Compound & Symmetry & Method & States at Fermi level with spin-orbit coupling [per eV per atom] \\
\hline
Am3SbO3 & No. 12 & DFT-r2SCAN & 0.76 \\